When the Ti-V-Ru-Ga compound TiVRuGa (space group F-43m, No. 216) is calculated with DFT-r2SCAN, the volume of the conventional unit cell is 229.6 Å³ and the number of formula units Z is 4.

When MnP-type PtGe (space group Pnma) is calculated with DFT (LDA), the unit cell volume is 126.5 Å³ and the number of formula units Z is 4.

We ran DFT-PBEsol on spinel Ni2FeS4 and found that its volume of the conventional unit cell is 790.2 Å³ and its number of atoms in the cell is 56.

We ran r²SCAN+U on CrNdTeO6 (space group P-31c, No. 163) and found that its unit cell volume is 234.9 Å³ and its number of atoms in the cell is 18.

When CaSe2 (calcium selenide) (space group Cmcm, No. 63) is calculated with HISS, the unit cell volume is 324.5 Å³ and the number of atoms in the cell is 12.

We ran rev-vdW-DF2 on Mo3NbS8 (molybdenum niobium sulfide) (space group P-6m2, No. 187) and found that its unit cell volume is 217.7 Å³, its number of formula units Z is 1 and its volume per atom is 18.15 Å³.

When Ba2LaN2 (space group P-3m1) is calculated with vdW-DF-cx, the unit cell volume is 131.6 Å³ and the number of formula units Z is 1.

We ran PET-OMat-S (machine-learned potential) on Ba3Sn2Ge2 (space group Immm) and found that its unit-cell volume (14 atoms) is 493.1 Å³.

We ran DFT (LDA) on Ti2TaSi3C6 (space group P3m1, No. 156) and found that its cell volume (12 atoms) is 138.8 Å³.

We ran DFT (LDA) on TlGa2P3 (thallium gallium phosphide) (space group I-4m2, No. 119) and found that its volume of the unit cell (12 atoms) is 261.6 Å³.

When RuCo2PdSi8 (ruthenium cobalt palladium silicide) (space group P4/mmm, No. 123) is calculated with MACE-MPA-0 (machine-learned potential), the volume of the unit cell (12 atoms) is 169.9 Å³ and the volume per atom is 14.16 Å³.

When Mn2LiAsO6 (space group P1, No. 1) is calculated with r²SCAN+U, the unit cell volume is 200.4 Å³ and the number of atoms in the cell is 20.

We ran DFT-r2SCAN on Pt8Cu2Sb (platinum copper antimonide) (space group C2/m, No. 12) and found that its volume of the conventional unit cell (22 atoms) is 333.3 Å³ and its volume per atom is 15.15 Å³.

When MgTi4InC2 (magnesium titanium indium carbide) (space group P-6m2, No. 187) is calculated with DFT-r2SCAN, the volume of the unit cell is 122.6 Å³ and the number of formula units Z is 1.

When YBiO2Te (space group I4mm, No. 107) is calculated with MACE-MPA-0 (machine-learned potential), the unit cell volume (10 atoms) is 202.2 Å³ and the volume per atom is 20.22 Å³.

When La2NiVO6 (lanthanum nickel vanadium oxide) (space group R-3, No. 148) is calculated with DFT-HSE06 (remark: not the ground state), the unit cell volume (hexagonal axes) is 352.7 Å³ and the number of atoms in the cell is 30.